At the r2SCAN+rVV10 level, triclinic C5H4O3N2S2 in P-1, No. 2 shows a unit cell volume (Z = 2) of 340.8 Å³.
At the MACE-MPA-0 (machine-learned potential) level, PtPdNi2Si2 in P4mm shows a volume of the conventional unit cell of 77.07 Å³ and a number of atoms in the cell of 6.
At the BEEF-vdW level, tetragonal Cu2 Ti1 Zn1 in P4/mmm, No. 123 (remark: doubtful: it relaxed to a cell whose proportions differ from the given one's by over 8%) shows a unit cell volume of 56.01 Å³ and a number of formula units Z of 1.
At the optB88-vdW level, AuIF6 in Immm shows a unit cell volume of 354.8 Å³, a number of formula units Z of 2 and a volume per atom of 22.17 Å³.
According to PET-OMat-S (machine-learned potential), orthorhombic Co3 Fe1 Ni6 Pt2 in Immm, No. 71 has a cell volume V (Z = 2) of 282.9 Å³ and a volume per atom of 11.79 Å³.
According to PET-MAD-S 1.6 (machine-learned potential), hexagonal In1 Sb1 Sn1 in P63mc, No. 186 has a volume of the unit cell of 182.2 Å³ and a number of atoms in the cell of 6.
At the PBE level, orthorhombic Au1 Cu1 In1 in Imma, No. 74 shows a unit cell volume (12 atoms) of 218.5 Å³.
According to rSCAN, cubic O1 Se1 Zr1 in F-43m, No. 216 has a conventional cell volume (12 atoms) of 211.2 Å³ and a volume per atom of 17.60 Å³.